{"formula": "IrNiZn6", "sg": "Pmm2", "xc": "HISS", "conventional cell volume [Å³]": 106.8, "number of atoms in the cell": 8}
{"formula": "Zn3Ta2O8", "sg": "C2/c", "xc": "hybrid DFT (HSE06)", "conventional cell volume [Å³]": 643.2, "number of formula units Z": 4}
{"formula": "TaGe2 (tantalum digermanide)", "sg": "I4/mmm, no. 139", "xc": "r²SCAN+rVV10", "conventional cell volume (Z = 2) [Å³]": 95.68}
{"formula": "LuNaO2", "sg": "I4_1/amd, no. 141", "xc": "PET-OMAD-S+D3(BJ) (machine-learned potential)", "remark": "doubtful: it relaxed to a cell whose proportions differ from the given one's by over 8%", "conventional cell volume [Å³]": 191.3, "number of formula units Z": 4}
{"formula": "Ru2MoTi", "sg": "P4/mmm, no. 123", "xc": "PET-MAD-S 1.6 (machine-learned potential)", "conventional cell volume [Å³]": 58.41, "number of formula units Z": 1}
{"formula": "Ga3N2As", "sg": "I-4m2", "xc": "r²SCAN-L", "conventional cell volume [Å³]": 177.1, "number of atoms in the cell": 12, "volume per atom [Å³]": 14.76}
{"formula": "CsCl-type lead telluride", "xc": "DFT-PBE", "conventional cell volume [Å³]": 63.26, "number of atoms in the cell": 2, "volume per atom [Å³]": 31.63}
{"formula": "InAuRb2", "sg": "Cmcm, no. 63", "xc": "DFT (r2SCAN)", "conventional cell volume [Å³]": 664.8, "number of formula units Z": 4}